DFT results

crystal  space group  method  formation energy per atom [eV atom⁻¹]
hexagonal CuHf$_{5}$Sb$_{3}$  P6$_{3}$/mcm  r2SCAN meta-GGA  -0.55